First-principles data

a search for surface states (r2SCAN) gives AgLaO2 (R-3m, rhombohedral) (face: (0 1 2), atoms: as cut) a calculated energy range of the band gap covered by surface states of 0.43 eV, a calculated in-gap extent of occupied surface states above the bulk VBM of 0.43 eV and a calculated intrusion of empty surface bands into the bulk gap of 0.00 eV.